Simulation summary

With DFT (r2SCAN), we obtain for LiIn2GaF6 (Fm-3m) a unit-cell volume of 548.8 Å³, a number of atoms in the cell of 40 and a volume per atom of 13.72 Å³. With DFT (r2SCAN), we obtain for tetragonal AlC$_2$P (I$\bar{4}$2d, tetragonal) a volume of the unit cell (Z = 4) of 167.8 Å³ and a volume per atom of 10.49 Å³. With MACE-MPA-0 (machine-learned potential), we obtain for cubic Ga$_3$La (Pm$\bar{3}$m, cubic) a cell volume (4 atoms) of 89.29 Å³. Calculations on rhombohedral AlGa$_5$InP$_7$ (R3m, rhombohedral) with DFT (r2SCAN) yield a unit cell volume (hexagonal axes, 42 atoms) of 883.9 Å³ and a volume per atom of 21.04 Å³. With MACE-MPA-0 (machine-learned potential), we obtain for trigonal AlGaNa$_2$O$_4$ (P$\bar{3}$m1, trigonal) a volume of the unit cell of 97.06 Å³ and a number of formula units Z of 1. Calculations on orthorhombic Al$_2$CdS$_3$Se (Pnma, orthorhombic) with HSE06+D3 yield a unit cell volume (Z = 4) of 637.6 Å³. Calculations on TiAgAl2 (R3m) with EAM (force field) yield a unit cell volume (hexagonal axes) of 205.7 Å³, a number of atoms in the cell of 12 and a volume per atom of 17.14 Å³. Calculations on KAl2(BO3)2F (R32) with hybrid DFT (HSE06) yield a unit cell volume (hexagonal axes, 36 atoms) of 536.0 Å³ and a volume per atom of 14.89 Å³. With HSE06+D3, we obtain for orthorhombic CdCl$_3$Rb (Pnma, orthorhombic) a unit-cell volume (20 atoms) of 526.0 Å³. Calculations on TiTaN (P4/mmm) with DFT (PBEsol) yield a unit cell volume of 37.19 Å³ and a number of atoms in the cell of 3. Calculations on triclinic AgAl$_8$Bi$_{22}$O$_{48}$Y (P1, triclinic) with r²SCANh yield a volume of the conventional unit cell (Z = 1) of 1222 Å³. Calculations on trigonal Hg$_5$MgS$_2$Te$_4$ (P3m1, trigonal) with PET-MAD-S 1.6+D3(BJ) (machine-learned potential) yield a unit cell volume (12 atoms) of 376.3 Å³. With DFT (PBE), we obtain for α-quartz BeF$_2$ (P3$_1$21, trigonal) a unit-cell volume of 107.6 Å³ and a number of formula units Z of 3. Calculations on orthorhombic ordered Sr$_{0.8}$Ca$_{0.2}$Cl$_2$ (Immm, orthorhombic) with hybrid DFT (HSE06) yield a unit cell volume of 839.7 Å³, a number of atoms in the cell of 30 and a volume per atom of 27.99 Å³. Calculations on cubic Br$_6$K$_2$U (Fm$\bar{3}$m, cubic) with DFT (r2SCAN) yield a unit cell volume (36 atoms) of 1309 Å³ and a volume per atom of 36.36 Å³. With GAM, we obtain for rhombohedral Co$_2$CuSc$_4$ (R$\bar{3}$m, rhombohedral) (remark: doubtful: it relaxed to a cell whose proportions differ from the given one's by over 8%) a volume of the unit cell (hexagonal axes, 21 atoms) of 376.6 Å³. Calculations on orthorhombic ClSe$_2$U (Cmcm, orthorhombic) with r²SCAN+rVV10 yield a unit-cell volume (16 atoms) of 405.9 Å³. With HSE12s, we obtain for tetragonal LaNiRuSn$_2$ (I$\bar{4}$m2, tetragonal) a unit cell volume of 212.9 Å³ and a number of atoms in the cell of 10. With PET-OMat-S (machine-learned potential), we obtain for tetragonal CoMnPd$_3$Pt$_3$ (P$\bar{4}$m2, tetragonal) a unit cell volume of 118.4 Å³ and a number of atoms in the cell of 8. With rVV10, we obtain for monoclinic HfSe$_6$Ta$_2$ (C2/m, monoclinic) a volume of the unit cell (18 atoms) of 425.7 Å³ and a volume per atom of 23.65 Å³. With CHGNet 0.3.0 (machine-learned potential), we obtain for fcc Al a volume of the unit cell of 66.10 Å³ and a number of atoms in the cell of 4. With DFT (PBEsol), we obtain for monoclinic O$_3$Pb$_2$ (P2$_1$/c, monoclinic) a unit cell volume of 308.6 Å³ and a number of formula units Z of 4. Calculations on trigonal ordered PtSe$_{1.5}$Te$_{0.5}$ (P3m1, trigonal) with rVV10 yield a unit cell volume of 137.2 Å³ and a number of atoms in the cell of 6. Calculations on CuI (Fm-3m) with r²SCAN+D3(BJ) yield a unit cell volume (8 atoms) of 181.4 Å³ and a volume per atom of 22.67 Å³. With r²SCAN+U, we obtain for tetragonal CrO$_5$Sr$_3$ (I4cm, tetragonal) a unit-cell volume of 532.8 Å³ and a number of formula units Z of 4. Calculations on antifluorite BBe$_2$ with revPBE yield a cell volume (Z = 4) of 97.20 Å³. With DFT (r2SCAN), we obtain for tetragonal Al$_3$CoNi$_3$Pt (P4mm, tetragonal) a unit-cell volume (8 atoms) of 94.93 Å³. With optB88-vdW, we obtain for tetragonal LiNaS$_2$ (I$\bar{4}$m2, tetragonal) a unit cell volume of 206.4 Å³, a number of formula units Z of 2 and a volume per atom of 25.80 Å³. With DFT (PBEsol), we obtain for tetragonal Cu$_2$PbSnTe$_4$ (I$\bar{4}$, tetragonal) a volume of the unit cell of 509.8 Å³, a number of atoms in the cell of 16 and a volume per atom of 31.86 Å³. Calculations on rhombohedral B$_4$Si (R$\bar{3}$m, rhombohedral) with MACE-MPA-0 (machine-learned potential) yield a unit cell volume (hexagonal axes) of 412.0 Å³ and a number of atoms in the cell of 45. With DFT (PBEsol), we obtain for alpha-P$_2$Zn (P4$_3$2$_1$2, tetragonal) a unit-cell volume of 464.2 Å³, a number of formula units Z of 8 and a volume per atom of 19.34 Å³. Calculations on CsLi5S3 (C2/m) with DFT (PBE) yield a cell volume V (36 atoms) of 749.2 Å³.